With PBEsol, we obtain for the Sc-Pd-Ga compound ScPdGa in #62 a cell volume V of 202.2 Å³, a number of formula units Z of 4 and a volume per atom of 16.85 Å³. Calculations on SrH₂ (strontium hydride) in #225 with PBEsol yield a cell volume V of 195.0 Å³, a number of formula units Z of 4 and a volume per atom of 16.25 Å³. Calculations on the Co-Pd-Ni compound CoPdNi₃ in #8 with r2SCAN yield a cell volume V of 115.6 Å³, a number of formula units Z of 2 and a volume per atom of 11.56 Å³. Calculations on Ca₆ZrO₈ (calcium zirconium oxide) in #225 with HSE06 yield a cell volume V of 870.6 Å³ and a number of atoms in the cell of 60. With PBEsol, we obtain for Fe8Co4NiPd3 in Pmm2 a cell volume V of 187.5 Å³ and a number of formula units Z of 1. With PET-MAD-S 1.6+D3(BJ) (machine-learned potential), we obtain for KCuH₂ (potassium copper hydride) in #122 a cell volume V of 206.8 Å³ and a number of atoms in the cell of 16. With r2SCAN, we obtain for ThSc₃As₄ (thorium scandium arsenide) in #221 a cell volume V of 183.3 Å³ and a number of atoms in the cell of 8. Calculations on InGa3Al4Se8 in P3m1 with r2SCAN+D3(BJ) yield a cell volume V of 403.7 Å³, a number of formula units Z of 1 and a volume per atom of 25.23 Å³. Calculations on the Ru-Au-Be compound RuAuBe₂ in #225 with r2SCAN+rVV10 yield a cell volume V of 179.4 Å³, a number of atoms in the cell of 16 and a volume per atom of 11.21 Å³. With r2SCAN, we obtain for Cs₃KRb₂Au₃Cl₃ in #8 a cell volume V of 988.5 Å³, a number of formula units Z of 2 and a volume per atom of 41.19 Å³. With HSE06, we obtain for BiSeO in I4/mmm a cell volume V (12 atoms) of 245.7 Å³. Calculations on Cs₂NaScH₆ (cesium sodium scandium hydride) in #225 with r2SCAN yield a cell volume V (40 atoms) of 730.4 Å³ and a volume per atom of 18.26 Å³.